Calculated properties

compound & space group & method & unit cell volume (60 atoms) [Å³] \\
\hline
LuBO$_{3}$ (lutetium orthoborate) & No. 63 & r²SCAN+rVV10 & 621.6 \\